Compound & Symmetry & Theory & Result \\
\hline
orthorhombic perovskite YInO$_3$ & - & r2SCAN+rVV10 & conventional cell volume (20 atoms) 256.2 Å³; volume per atom 12.81 Å³ \\
RbGeP & R3m & LDA & conventional cell volume (hexagonal axes, Z = 3) 231.8 Å³ \\